Computed values

- Si7C in I-42m, no. 121, (100) facet, 12.9 Å film: HISS theoretical band gap E_g 0.60 eV
- W3Hf2Ta3C8 in P2/m, no. 10: HSE06 theoretical band gap E_g 0.00 eV
- Ag3VSe3S in R3m: HSE06 theoretical band gap E_g 1.55 eV
- LaYGe3 in Cmcm, no. 63: r2SCAN theoretical band gap E_g 0.00 eV
- MgSb3 in Cmcm, no. 63: r2SCAN+rVV10 theoretical band gap E_g 0.00 eV
- SiO2 in I-42d, no. 122: HSE06 theoretical band gap E_g 7.86 eV; vs measured: SiO2 (hexagonal, P3121): band gap = 8.9 eV (direct)
- Sr2MgBr6 in P2_1/c, no. 14: r2SCAN+rVV10 theoretical band gap E_g 5.15 eV
- RaBaSe2 in R-3m, no. 166: HSE06 theoretical band gap E_g 2.93 eV
- BiCuO2 in P2_1/m, no. 11: HSE06 theoretical band gap E_g 1.83 eV
- C11H14BrNO2 in P-1: HSE06 theoretical band gap E_g 4.69 eV
- α-SrSiO3, +2.4% uniaxial strain along [010]: SOGGA theoretical band gap E_g 4.57 eV
- Co2AsP in P2_1/m, no. 11: r2SCAN theoretical band gap E_g 0.00 eV
- Pd3Pt in Pmm2: r2SCAN theoretical band gap E_g 0.00 eV
- Mg2ZnO3 in P-3m1, no. 164: HSE06 theoretical band gap E_g 4.97 eV
- Na3DyI6 in C2, no. 5: HSE06 (remark: 4f levels left out) theoretical band gap E_g 4.30 eV
- Rb2HPO4·2H2O in P2_1/c, no. 14: HSE06 theoretical band gap E_g 6.56 eV